Q: What does r2SCAN give for tetragonal Ba1 Ge1 Li2 S4 in I-42m?
A: The field gradient Vzz (Li) is 0.182 ×10²¹ V/m², the field gradient's asymmetry (Li) is 0.00, the quadrupole coupling size (Li) is 0.176 MHz, the highest NQR line (Li) is 0.088 MHz, the field gradient Vzz (Ba) is -2.04 ×10²¹ V/m² and the field gradient's asymmetry (Ba) is 0.00.

Q: What does r2SCAN give for orthorhombic Al3 Ni1 V12 in Pmmm?
A: The field gradient Vzz (Ni) is -0.16 ×10²¹ V/m², the field gradient's asymmetry (Ni) is 0.19, the quadrupole coupling size (Ni) is 0.636 MHz and the highest NQR line (Ni) is 0.320 MHz.

Q: What does r2SCAN give for tetragonal Nb1 Pd1 Ru2 in P4/mmm?
A: The field gradient Vzz (Nb) is -0.96 ×10²¹ V/m², the field gradient's asymmetry (Nb) is 0.00, the quadrupole coupling size (Nb) is 7.45 MHz, the highest NQR line (Nb) is 1.24 MHz, the field gradient Vzz (Ru) is -1.59 ×10²¹ V/m² and the field gradient's asymmetry (Ru) is 0.32.

Q: What does r2SCAN give for tetragonal Lu1 Na5 O16 W4 in I4<sub>1</sub>/a?
A: The field gradient Vzz (Lu) is -5.15 ×10²¹ V/m², the field gradient's asymmetry (Lu) is 0.00, the quadrupole coupling size (Lu) is 435 MHz, the highest NQR line (Lu) is 93.2 MHz, the field gradient Vzz (W) is -18.7 ×10²¹ V/m² and the field gradient's asymmetry (W) is 0.21.

Q: What does r2SCAN give for La4MgPt in F-43m?
A: The field gradient Vzz (Mg) is 0.29 ×10²¹ V/m², the field gradient's asymmetry (Mg) is 0.00, the quadrupole coupling size (Mg) is 1.39 MHz and the highest NQR line (Mg) is 0.417 MHz.

Q: What does r2SCAN give for monoclinic Au2 Ce1 Eu1 in P2<sub>1</sub>/m?
A: The field gradient Vzz (Eu) is 7.54 ×10²¹ V/m², the field gradient's asymmetry (Eu) is 0.82, the quadrupole coupling size (Eu) is 165 MHz and the highest NQR line (Eu) is 44.8 MHz.

Q: What does r2SCAN+rVV10 give for rhombohedral P2 Se6 Te1 in R3?
A: The field gradient Vzz (Te) is 3.26 ×10²¹ V/m² and the field gradient's asymmetry (Te) is 0.00.

Q: What does r2SCAN give for AuGa in Pnma?
A: The field gradient Vzz (Ga) is -3.80 ×10²¹ V/m², the field gradient's asymmetry (Ga) is 0.05, the quadrupole coupling size (Ga) is 15.7 MHz and the highest NQR line (Ga) is 7.86 MHz.

Q: What does r2SCAN give for monoclinic S2 Sc4 Se3 in C2/m?
A: The field gradient Vzz (S) is -0.59 ×10²¹ V/m², the field gradient's asymmetry (S) is 0.65, the quadrupole coupling size (S) is 0.982 MHz and the highest NQR line (S) is 0.525 MHz.

Task: estimate the r2SCAN result for hexagonal Ge1 N2 Si1 V4 in P-6m2.
Answer: field gradient Vzz (N) 0.18 ×10²¹ V/m², field gradient's asymmetry (N) 0.00, quadrupole coupling size (N) 0.091 MHz and highest NQR line (N) 0.068 MHz

Task: estimate the r2SCAN result for Nb3V3Ir2 in R32.
Answer: field gradient Vzz (Nb) 9.31 ×10²¹ V/m², field gradient's asymmetry (Nb) 0.02, quadrupole coupling size (Nb) 72.0 MHz, highest NQR line (Nb) 12.0 MHz and field gradient Vzz (V) 0.25 ×10²¹ V/m²

Task: estimate the r2SCAN+rVV10 result for RbTlZn2Br6 in C2/c.
Answer: field gradient Vzz (Rb) 1.65 ×10²¹ V/m², field gradient's asymmetry (Rb) 0.94, quadrupole coupling size (Rb) 5.32 MHz, highest NQR line (Rb) 3.03 MHz, field gradient Vzz (Tl) 13.7 ×10²¹ V/m² and field gradient's asymmetry (Tl) 0.06